formula	space group	theory	remark	DOS near E_F (about ±0.2 eV) [states/eV per atom]	spin polarization near the Fermi level [%]
K2AgVCl6	P-3m1, #164	DFT-r2SCAN	doubtful: the run may have ended in a false, metastable or unconverged electronic or spin state	0.512	100